Computed values

Task: estimate the DFT (r2SCAN) result for V5O6 in P3112, no. 151 (element: Li).
Answer: maximum strain on full Li insertion 0.80 % and Li insertion capacity 75 mAh/g